DFT results

[GGA-PBEsol] orthorhombic NbIr2Rh (space group #63): unit cell volume = 231.8 Å³, number of formula units Z = 4
[r²SCAN] monoclinic AgAu2Sn8 (space group #12): unit cell volume (22 atoms) = 550.7 Å³
[PET-OMAD-S (machine-learned potential)] Ba5AgZn4 (space group P4/mmm): unit cell volume (10 atoms) = 319.6 Å³
[MACE-MPA-0 (machine-learned potential)] Cs3Rb3O2Br2 (space group Fmmm): unit cell volume (40 atoms) = 1483 Å³
[SevenNet-l3i5 (machine-learned potential)] tetragonal Ti2FeCo (space group #123): unit cell volume = 51.90 Å³, number of atoms in the cell = 4
[r²SCAN] antiperovskite Ca3SnO: unit cell volume = 111.8 Å³, number of atoms in the cell = 5
[HSE06+D3(BJ)] In2Ga2STe3 (space group Pm): unit cell volume = 232.8 Å³, number of atoms in the cell = 8, volume per atom = 29.10 Å³
[PET-OMat-S (machine-learned potential)] tetragonal ScZr4TiGe4 (space group #83): unit cell volume (Z = 1) = 191.5 Å³
[LC-ωPBE] trigonal KNaCu2Te2 (space group #164): unit cell volume = 154.3 Å³, number of formula units Z = 1, volume per atom = 25.72 Å³
[r²SCAN] triclinic Ba18Sr35HgO54 (space group #1): unit cell volume = 1989 Å³, number of formula units Z = 1
[GGA-PBEsol] rhombohedral CoAl (cobalt aluminide) (space group #166): unit cell volume (hexagonal axes, 6 atoms) = 67.46 Å³
[BEEF-vdW] tetragonal IrB (iridium monoboride) (space group #129): unit cell volume = 43.72 Å³, number of formula units Z = 2